Calculated properties

Q: What does r2SCAN meta-GGA give for orthorhombic Mg6Au5In intermetallic in Immm, no. 71?
A: The ρλ along the worst axis is 12.3 ×10⁻¹⁶ Ω m².

Task: estimate the r2SCAN meta-GGA result for orthorhombic Ca6Zn5Si (calcium zinc silicide) in Cmmm, no. 65.
Answer: ρλ along the worst axis 21.5 ×10⁻¹⁶ Ω m²

Q: What does r2SCAN+rVV10 give for monoclinic Na2MnTe3 (sodium manganese telluride) in C2/m, no. 12?
A: The ρλ along the worst axis is 191 ×10⁻¹⁶ Ω m² and the spin polarization of the current is 100 %.

Task: estimate the r2SCAN meta-GGA result for Ba5SrIn6 in Immm.
Answer: ρλ along the worst axis 150 ×10⁻¹⁶ Ω m²

Q: What does r2SCAN meta-GGA give for monoclinic Y2CoZn intermetallic in P2_1/m, no. 11?
A: The ρλ along the worst axis is 45.5 ×10⁻¹⁶ Ω m².

Q: What does r2SCAN+rVV10 give for rhombohedral Ca2CuSi (calcium copper silicide) in R3m, no. 160?
A: The ρλ along the worst axis is 36.3 ×10⁻¹⁶ Ω m² and the spin polarization of the current is -12 %.

Q: What does r2SCAN meta-GGA give for rhombohedral Hf2Fe3Co intermetallic in R-3m, no. 166?
A: The ρλ along the worst axis is 13.5 ×10⁻¹⁶ Ω m² and the spin polarization of the current is 16 %.

Task: estimate the r2SCAN meta-GGA result for GdZn12 in I4/mmm.
Answer: ρλ along the worst axis 24.2 ×10⁻¹⁶ Ω m²

Task: estimate the r2SCAN meta-GGA result for orthorhombic Mn8Co2C (manganese cobalt carbide) in Pmmm, no. 47.
Answer: ρλ along the worst axis 76.1 ×10⁻¹⁶ Ω m²

Task: estimate the r2SCAN meta-GGA result for hexagonal HoNiP (holmium nickel phosphide) in P6_3/mmc, no. 194.
Answer: ρλ along the worst axis 18.4 ×10⁻¹⁶ Ω m²

Task: estimate the r2SCAN meta-GGA result for orthorhombic BaHfCuAs3 (barium hafnium copper arsenide) in Cmcm, no. 63.
Answer: ρλ along the worst axis 209 ×10⁻¹⁶ Ω m²

Q: What does r2SCAN meta-GGA give for tetragonal Sc4Ru3Si (scandium ruthenium silicide) in P4/mmm, no. 123?
A: The ρλ along the worst axis is 25.1 ×10⁻¹⁶ Ω m².

Q: What does r2SCAN meta-GGA give for Ag2Au6Zn in P42/mnm?
A: The ρλ along the worst axis is 11.8 ×10⁻¹⁶ Ω m².

Q: What does r2SCAN meta-GGA give for tetragonal CaY2Mg intermetallic in P4mm, no. 99?
A: The ρλ along the worst axis is 29.7 ×10⁻¹⁶ Ω m² and the spin polarization of the current is 0.0 %.

Task: estimate the r2SCAN meta-GGA result for Nb3Ru3Ge2Si in P31m.
Answer: ρλ along the worst axis 33.2 ×10⁻¹⁶ Ω m²

Q: What does r2SCAN meta-GGA give for tetragonal ScHfAl2 intermetallic in P4/mmm, no. 123?
A: The ρλ along the worst axis is 14.5 ×10⁻¹⁶ Ω m².